Simulation summary

formula  space group  system  functional  remark  result
ordered Cs0.5Na0.5Cl  R-3m, #166  (0001) biaxial strain, ε = +3%  HSE06@PBE  -  calculated direct band gap 5.749 eV
Na2Pd3AgIn2  P-4m2, #115  -  DFT (r2SCAN)  -  D_calc 8.22 g/cm^3; cohesive energy (E_coh) 3.08 eV atom⁻¹; Fermi-level density of states 0.38 per eV per atom
Na2Pb5Sn  P4/mmm, #123  -  anisotropic Eliashberg theory in PBEsol  -  anisotropic Eliashberg T_c 4.8 K
CaTc2P2  I4/mmm, #139  -  DFT (PBEsol)  -  volume 16.1 Å³ per atom
ordered Cs0.75Li0.25Pb  Pmmn, #59  -  DFT (r2SCAN)  -  D_calc 5.48 g/cm^3; E_hull (compound itself excluded from the hull) 16 meV atom⁻¹; cohesive energy (E_coh) 2.25 eV atom⁻¹
NaIn2  P63/mmc  -  DFT (PBEsol)  -  volume 25.8 Å³ per atom
AlBP2  P-4m2  -1.5% biaxial strain in the (110) plane  PBEsol on HSE06 bands + SOC  -  isotropically averaged electron mobility μ_e at 300 K 613.9 cm² V⁻¹ s⁻¹; mean electron mobility in the plane of strain at 300 K 589.1 cm² V⁻¹ s⁻¹; electron mobility μ_e normal to the strain plane at 300 K 663.4 cm² V⁻¹ s⁻¹; 300 K hole mobility μ_p, avg. over crystal directions 830.0 cm² V⁻¹ s⁻¹; in-plane averaged hole mobility μ_h (strained plane, T = 300 K) 837.4 cm² V⁻¹ s⁻¹; hole mobility perpendicular to the strained plane at 300 K 815.3 cm² V⁻¹ s⁻¹
lithium chromium oxide  Fd-3m, #227  -  hybrid DFT (HSE06)  -  calculated direct gap E_g^dir 4.99 eV; D_calc 4.37 g/cm^3
CsCoO2  Cc, #9  -  DFT (r2SCAN)  -  volume 17.9 Å³ per atom
calcite lutetium borate  -  -  DFT (PBEsol)  without LO-TO splitting  ω_max(Γ) 1230 1/cm
Tm2Cd4Zn3  C2/m, #12  -  a learned potential, at 300 K with vibrations, on a structure that the potential relaxed and DFT didn't  -  volume at 300 K from a machine-learned potential including vibrational effects 20.08 Å³ per atom
HfCuSiP  P4/nmm  -  phonons alone in r²SCAN, at 300 K  -  electronic mean free path ℓ at T = 300 K calculated with r²SCAN 21.6 nm